Compound & Space group & System & Functional & Remark & Result \\
\hline
In4HgP4S & R3m & P on the S site & r2SCAN+rVV10 with HSE06 band edges & - & charge-state transition level (+1/-1) referenced to the VBM 0.15 eV; charge-state transition level (+1/-1) under the CBM 1.01 eV \\
NiRb2Br4Cl2 & I4/mmm & (101) facet, film thickness 11.6 Å & DFT (r2SCAN) & - & surface energy per unit area 0.10 J/m² \\
GaRhCa & Pnma & - & DFT (r2SCAN) & - & width of the hyperbolic frequency range 0.00 eV; mean ε2 over 800–2500 nm (interband only, no Drude term) 33 \\
Pt4MgSc2Y & R-3m & - & DFT (r2SCAN) & - & real part of the relative permittivity at 633 nm -7.8; absorptive part ε2 of the complex permittivity for 633 nm light 11 \\
orthorhombic aluminum molybdate & - & - & DD-r2SCANH with spin-orbit coupling & - & calculated VBM–CBM gap 7.04 eV \\
SnCdCu2Te2S2 & Fmm2 & substitutional N on the S site, at the allowed chemical potentials that minimize its formation energy & r2SCAN+rVV10 with HSE06 band edges & - & defect formation energy at the valence band maximum (q = 0) 2.98 eV; defect formation energy at the valence band maximum (q = -1) 3.01 eV \\
Ni9Co2Fe & P4/mmm & - & DFT (r2SCAN) & - & ratio of absorption cross-section to particle volume for a small sphere suspended in water at wavelengths of 400 to 700 nm 12 μm²/μm³; ratio of absorption cross-section to particle volume for a small sphere suspended in water at wavelengths of 700 to 1350 nm 3.8 μm²/μm³ \\
Tl2SiSe3 & P-1 & (01-1) facet & DFT (r2SCAN) & - & surface energy per unit area 0.10 J/m² \\
HfSc4P5 & Immm & - & DFT (r2SCAN) & metallic, and in good metals electrons carry most of the heat & K/G 1.42; vl 6.87 km/s; shear-wave speed cs 4.14 km/s; Debye-averaged speed of sound 4.58 km/s; Debye temperature (ΘD) 515 K; minimum lattice thermal conductivity 1.2 W/m-K \\
MoZr2CN & C2 & - & DFT (PBEsol) & - & density of electronic states g(E) within roughly 0.2 eV on either side of the Fermi level 0.403 states/eV per atom; G_VRH 123.8 GPa; Young's modulus (Voigt–Reuss–Hill average) 316.6 GPa; Voigt-Reuss-Hill Poisson ratio ν_VRH 0.278; longitudinal sound velocity vl (polycrystalline) 7.281 km/s; S-wave velocity of the polycrystalline material 4.035 km/s \\
CaZrO3/SrTiO3 on SrTiO3(001) & - & - & a dielectric-dependent hybrid+SOC & - & hole barrier from CaZrO3 into SrTiO3 -0.719 eV; calculated bandgap of CaZrO3 6.229 eV; calculated bandgap of SrTiO3 3.447 eV \\
C20H18N2O6 & P-1 & - & r2SCAN+rVV10 shifted to the HSE06 gap & - & refractive index at 589 nm for light polarized at 16° to a 1.10; n(589 nm) at 25° from the b axis 1.99; principal refractive index at 589 nm (axis inclined 38° to c) 2.52 \\
Ir5V & P4/mmm & same cell size and shape as VPt5 & DFT (PBEsol) & - & wavenumber of the lowest-lying optical phonon at the Brillouin zone centre (negative if imaginary) 66.58 cm-1 \\
KCuOsCl6 & C2 & - & r2SCAN+rVV10 & - & copper site moment 0.39 μB; osmium site moment 0.86 μB \\
double perovskite NbYbSr2O6 & - & at a temperature of 600 K & DFT (r2SCAN) & - & lattice thermal conductivity κL in the a direction 1.8 W/m-K; b-axis lattice thermal conductivity 1.7 W/m-K; c-axis lattice thermal conductivity 1.8 W/m-K \\
Hf4NH5 & R3m & - & r2SCAN, from the Fermi surface & - & directionally averaged Drude plasma energy 3.76 eV \\
AuAg4Pd & C2/m & - & DFT (r2SCAN) & - & stiffness coefficient c11 169 GPa; stiffness coefficient c12 109 GPa; stiffness coefficient c13 89.8 GPa; stiffness coefficient c22 150 GPa; stiffness coefficient c23 107 GPa; stiffness coefficient c33 172 GPa \\
LaNiNb2N4 & Cmcm & - & DFT (r2SCAN) & - & La 5d partial density of states at the Fermi level per eV per La atom 0.025; La 4f partial density of states at the Fermi level per eV per La atom 0.014; Ni 3d partial density of states at the Fermi level per eV per Ni atom 0.18; Nb 4d partial density of states at the Fermi level per eV per Nb atom 0.23; N 2p partial density of states at the Fermi level per eV per N atom 0.051 \\
CdN4H12B6O10 & Fdd2 & - & r2SCAN+SOC & - & SOC-induced valence-band spin splitting 0.00 meV; conduction band spin-splitting energy 0.00 meV \\
PuPa2Rb2Se6 & C2/m & - & r2SCAN+rVV10 & - & N(EF) with SOC 0.48 per eV per atom \\
Y6PSe5 & C2/m & - & DFT (r2SCAN) & - & minimum yttrium–phosphorus bond distance d_min 2.71 Å; minimum yttrium–selenium bond distance d_min 2.88 Å \\
Pt3Na2Te4 & Fmmm & - & DFT (PBEsol) & - & calculated VBM–CBM gap 0.00 eV \\
TiAgAl2 & P4mm & - & PET-OMat-S (machine-learned potential) & - & elastic constant C44 38.64 GPa; Voigt-Reuss-Hill Poisson ratio ν_VRH 0.370; longitudinal sound velocity vl (polycrystalline) 5.157 km/s; S-wave velocity of the polycrystalline material 2.342 km/s; θD from elastic constants 307.8 K \\
Ge7Si25 & P1 & substitutional As on the Ge site, crystallographic site 1a located at 1.0, 0.99, 0.25 & hybrid DFT (HSE06) & - & charge-state transition level (+1/0) referenced to the VBM 1.04 eV; charge-state transition level (+1/0) under the CBM 0.03 eV \\